Computed values

Sc7CoCl12 (R-3), holes / HSE06 with spin–orbit coupling / peak thermoelectric power factor per relaxation time at 300 K: 15 ×10¹⁰ W/(m K² s) / peak thermoelectric power factor per relaxation time at 600 K: 16 ×10¹⁰ W/(m K² s) / peak thermoelectric power factor per relaxation time at 900 K: 16 ×10¹⁰ W/(m K² s)
NiBF5 (C2/c) / r2SCAN+U / electric field gradient Vzz at Ni: -10.7 ×10²¹ V/m² / electric field gradient asymmetry η at the nickel nucleus: 0.13 / Ni NQCC (absolute value): 41.9 MHz / highest ν_NQR(Ni): 21.0 MHz / electric field gradient Vzz at B: -0.105 ×10²¹ V/m² / electric field gradient asymmetry η at the boron nucleus: 0.98
BaHfP2O8 (P-3m1) / PBEsol / calculated VBM–CBM gap: 4.46 eV
K3TlP2O7 (C2221) / r²SCAN / electric field gradient Vzz at Tl: 12.4 ×10²¹ V/m² / electric field gradient asymmetry η at the thallium nucleus: 0.75 / electric field gradient Vzz at P: 6.52 ×10²¹ V/m² / electric field gradient asymmetry η at the phosphorus nucleus: 0.06
Ga9Rh2 (P21/c) / r²SCAN / electric field gradient Vzz at Rh: -1.42 ×10²¹ V/m² / electric field gradient asymmetry η at the rhodium nucleus: 0.85
CdKRb2F6 (P21/c) / r²SCAN / K NQCC (absolute value): 0.307 MHz / highest ν_NQR(K): 0.163 MHz / electric field gradient Vzz at Cd: 0.42 ×10²¹ V/m² / electric field gradient asymmetry η at the cadmium nucleus: 0.59
RuTi5 (P4/mmm) / r²SCAN / intrinsic resistivity at 300 K: 57.2 uOhm cm
AuCuPdNi (I-4m2) / r²SCAN / μ_Au: 0.04 μ_B